Q: What does HSE06 with spin–orbit coupling give for orthorhombic IrNbSi in Pnma?
A: The intrinsic thermopower at room temperature with a scattering rate proportional to the density of states is 7 μV/K, the intrinsic thermopower at 600 K with a scattering rate proportional to the density of states is -2 μV/K and the intrinsic thermopower at 900 K with a scattering rate proportional to the density of states is -5 μV/K.

Q: What does r2SCAN with spin–orbit coupling give for Cu3NbSe3S in R3m?
A: The intrinsic thermopower at 900 K with a scattering rate proportional to the density of states is 300 μV/K.